DFT results

| compound | symmetry | functional | anisotropic Eliashberg Tc (r2SCAN) [K] |
|---|---|---|---|
| ZrTaSi | Pnma | anisotropic Eliashberg theory in r2SCAN | 0.0 |